Task: estimate the DFT-PBEsol result for monoclinic FeNbO4 (No. 13).
Answer: maximum atom-resolved spin moment 3.964 μB

Q: What does r²SCAN+rVV10 give for Ca2LaYTe4 (No. 10)?
A: The bare Drude plasma energy is 3.75 eV, the smallest principal value of unscreened ħω_p is 3.13 eV, the lowest plasmon frequency is 1.61 eV, the width of the transparent window on the high-energy side of the plasmon is 0.00 eV, the α_s (opaque sample) is 65 % and the T_vis of a 10 nm film is 81 %.

Task: estimate the r²SCAN+rVV10 result for K2AuTaS4 (Fddd).
Answer: a-axis electron effective mass 0.95 m₀, electron effective mass along the b axis 1.4 m₀ and electron mass parallel to the c-axis 1.4 m₀

Task: estimate the optB88-vdW result for Ba2SnGe (No. 38).
Answer: calculated E_g 0.00 eV

Q: What does DFT (r2SCAN) give for SrAgGa (P-6m2)?
A: The electron occupation of the 4d subshell per silver atom is 9.8, the occupied Ag 4d band centre relative to E_F is -5.02 eV, the electron occupation of the 4s subshell per gallium atom is 1.6, the occupied Ga 4s band centre relative to E_F is -6.00 eV, the electron occupation of the 4p subshell per gallium atom is 2.8 and the occupied Ga 4p band centre relative to E_F is -1.49 eV.

Q: What does DFT (r2SCAN) give for NaTiVS4 (Cm)?
A: The electron effective mass is 1.00 m₀.

Task: estimate the r²SCAN+rVV10 shifted to the HSE06 gap result for Li3Ba2US6 (No. 12).
Answer: E_onset (direct absorption, α = 1/μm) 3.41 eV, calculated absorption threshold measured from the band-gap energy 0.59 eV, E_onset (direct absorption, α = 10/μm) 3.67 eV, optical absorption coefficient for vertical transitions at a wavelength of 589 nm 0.00 per μm and photovoltaic efficiency limit of a 0.5 μm film from direct optical transitions 2.6 %

Q: What does DFT (r2SCAN) give for BaSr2Zn9 (No. 166)?
A: The elastic stiffness constant C11 is 70.6 GPa, the elastic stiffness constant C12 is 39.8 GPa, the elastic stiffness constant C13 is 31.7 GPa, the elastic stiffness constant C33 is 88.6 GPa, the elastic stiffness constant C44 is 26.8 GPa and the elastic stiffness constant C14 is -2.5 GPa.

Q: What does r²SCAN+rVV10 give for a-C78H22 (at.%, ρ = 2.661 g/cm³) (remark: a learned potential made the glass; the glass is under strong stress; this method failed its lab check; its conductivities tend to be low)?
A: The thermal conductivity at 300 K from Allen-Feldman theory is 1.87 W/(m K) and the thermal diffusivity at 300 K is 0.966 mm²/s.

Q: What does DFT (r2SCAN) give for LaSnGe2 (No. 123)?
A: The mean La Bader volume is 21.4 Å3, the mean Sn Bader volume is 25.9 Å3 and the mean Ge Bader volume is 23.9 Å3.

Task: estimate the DFT (r2SCAN) result for Ca3MgSi6 (No. 6).
Answer: mass density 2.126 g cm⁻³, average nearest-neighbor distance ⟨d_NN⟩ 2.559 Å, a 6.496 Å, length of lattice vector b 4.153 Å, lattice parameter c 9.068 Å and β (conventional cell) 91.35 °

Q: What does DFT (r2SCAN) give for Sc2Se3 (No. 163)?
A: The electronic part of the relative permittivity (ε_el) is 8.32, the lattice contribution to the permittivity ε_latt is 12.2, the n is 2.88, the birefringence is 0.106, the reflectivity below the band gap is 0.235 and the electronic polarizability α_e is 20.9 Å³ per formula unit.

Q: What does hybrid DFT (HSE06) give for CsRbK4O2Cl2 (P4/m)?
A: The calculated E_g is 1.73 eV.

Task: estimate the DFT (r2SCAN) result for InGeSb (No. 198).
Answer: N(E) within ~0.4 eV of E_F 0.571 states/eV per atom

Q: What does r²SCAN+rVV10 give for C10H19NO (No. 4)?
A: The B/G is 1.85, the longitudinal sound velocity is 4.16 km/s, the S-wave velocity V_S is 2.33 km/s, the average sound velocity is 2.59 km/s, the Debye characteristic temperature is 395 K and the κ_ph,min is 1.3 W/(m K).

Q: What does r²SCAN+rVV10 shifted to the HSE06 gap give for FrAuS2 (No. 63)?
A: The calculated absorption threshold measured from the band-gap energy is 0.66 eV, the E_onset (direct absorption, α = 10/μm) is 3.31 eV, the optical absorption coefficient for vertical transitions at a wavelength of 589 nm is 0.00 per μm and the photovoltaic efficiency limit of a 0.5 μm film from direct optical transitions is 7.4 %.

Task: estimate the DFT (r2SCAN) result for a neutral Pt vacancy (site 2 of 2) in YRh2Pt (C2/m) (36-atom cell).
Answer: mean outward relaxation of the nearest neighbours around the defect -0.023 Å and maximum host-atom displacement 0.074 Å

Task: estimate the DFT (r2SCAN) result for BaCuP2O7(001) surface (No. 2) (BaO termination above PO2).
Answer: γ_surf 0.69 J/m²

Task: estimate the DFT (r2SCAN) result for RbAg2Hg2F7 (No. 71).
Answer: hole mass along the b-axis 0.84 m₀ and effective hole mass parallel to a 3.3 m₀

Q: What does PET-OMat-S (machine-learned potential) give for beta-MnB (+1.5% uniaxial strain along [010])?
A: The E(ε) − E(0) is 2.934 meV atom⁻¹ and the axial stress under uniaxial loading (tensile positive) is 7.575 GPa.

Task: estimate the r²SCAN+rVV10 result for K3YBi2Te6 (No. 12).
Answer: distance to the convex hull 3 meV atom⁻¹, atomization energy per atom 3.31 eV atom⁻¹, mass density 5.35 g cm⁻³ and ΔH_f (incl. SOC) -0.991 eV atom⁻¹

Task: estimate the DFT (r2SCAN) result for Fe3Co (No. 67).
Answer: mean Bader charge on iron atoms 0.02 e and mean Bader charge on cobalt atoms -0.07 e

Task: estimate the DFT (r2SCAN) result for Ir2PtAl4 (No. 166).
Answer: volume 14.9 A^3/atom

Q: What does DFT (r2SCAN) give for NiCu (No. 166)?
A: The imaginary part of the interband dielectric function at 0.5 eV is 132, the imaginary part of the interband dielectric function at 0.75 eV is 60, the imaginary part of the interband dielectric function at 1 eV is 36, the imaginary part of the interband dielectric function at 1.25 eV is 30, the imaginary part of the interband dielectric function at 1.5 eV is 23 and the imaginary part of the interband dielectric function at 2 eV is 16.